With r2SCAN, we obtain for Co7Si4Ti4 (C2/c, no. 15) an energy cost of the most favourable interchange of two atoms of different species of 2.22 eV.
Calculations on Tc3CoRu9 (Pm) with r2SCAN yield an energy cost of the most favourable interchange of two atoms of different species of -0.01 eV.
Calculations on GeMg6O8 (Fm-3m, no. 225) (elements: metals) with HSE06 yield an energy cost of the most favourable interchange of two atoms of different species of 2.34 eV.
Calculations on Al13Tb4 (Im-3m, no. 229) (elements: metals) with r2SCAN yield an energy cost of the most favourable interchange of two atoms of different species of 2.83 eV.